First-principles data

With r2SCAN+U, we obtain for ScMnO₃ [No. 14] (300 K) a 50% thermal conductivity accumulation frequency of 109 cm^-1 and a 90% thermal conductivity accumulation frequency of 398 cm^-1. Calculations on AuYTe₂ [No. 160] (300 K) with r2SCAN+rVV10 yield a 50% thermal conductivity accumulation frequency of 19 cm^-1 and a 90% thermal conductivity accumulation frequency of 45 cm^-1. Calculations on Cr₄CoMgO₈ [No. 119] (300 K) with r2SCAN+U yield a 50% thermal conductivity accumulation frequency of 85 cm^-1 and a 90% thermal conductivity accumulation frequency of 168 cm^-1. With DFT-r2SCAN, we obtain for CuSr₂O₃ [No. 71] (300 K) a 50% thermal conductivity accumulation frequency of 75 cm^-1 and a 90% thermal conductivity accumulation frequency of 212 cm^-1. Calculations on chalcopyrite MgSiN₂ [No. 122] (600 K) with DFT-r2SCAN yield a 50% thermal conductivity accumulation frequency of 146 cm^-1 and a 90% thermal conductivity accumulation frequency of 361 cm^-1. Calculations on TaEuO₄ [No. 15] (600 K) with DFT-r2SCAN yield a 50% thermal conductivity accumulation frequency of 68 cm^-1 and a 90% thermal conductivity accumulation frequency of 373 cm^-1. With DFT-r2SCAN, we obtain for ZnCa₂AsP [No. 36] (300 K) a 50% thermal conductivity accumulation frequency of 57 cm^-1 and a 90% thermal conductivity accumulation frequency of 159 cm^-1. With r2SCAN+U, we obtain for RbUO3 [Pm-3m] (at 600 K) a 50% thermal conductivity accumulation frequency of 101 cm^-1 and a 90% thermal conductivity accumulation frequency of 318 cm^-1. With DFT-r2SCAN, we obtain for GaNiSm₃S₇ [No. 173] (300 K) a 50% thermal conductivity accumulation frequency of 36 cm^-1 and a 90% thermal conductivity accumulation frequency of 86 cm^-1. With DFT-r2SCAN, we obtain for Y₄CaS₇ [No. 8] (300 K) a 50% thermal conductivity accumulation frequency of 65 cm^-1 and a 90% thermal conductivity accumulation frequency of 183 cm^-1. Calculations on TaGaO₄ [No. 30] (300 K) with DFT-r2SCAN yield a 50% thermal conductivity accumulation frequency of 65 cm^-1 and a 90% thermal conductivity accumulation frequency of 267 cm^-1. With DFT-r2SCAN, we obtain for half-Heusler SnNiHf (300 K) a 50% thermal conductivity accumulation frequency of 69 cm^-1 and a 90% thermal conductivity accumulation frequency of 144 cm^-1. Calculations on Bi3O4Cl [C2/c] (at 300 K) with DFT-r2SCAN yield a 50% thermal conductivity accumulation frequency of 39 cm^-1 and a 90% thermal conductivity accumulation frequency of 271 cm^-1. Calculations on Au₃Nd₃Sb₄ [No. 220] (600 K) with r2SCAN+rVV10 yield a 50% thermal conductivity accumulation frequency of 30 cm^-1 and a 90% thermal conductivity accumulation frequency of 67 cm^-1. Calculations on ScSbS₃ [No. 11] (600 K) with r2SCAN+rVV10 yield a 50% thermal conductivity accumulation frequency of 40 cm^-1 and a 90% thermal conductivity accumulation frequency of 130 cm^-1. Calculations on ordered Ge₀.₅Si₀.₅ [No. 164] (300 K) with DFT-r2SCAN yield a 50% thermal conductivity accumulation frequency of 64 cm^-1 and a 90% thermal conductivity accumulation frequency of 177 cm^-1.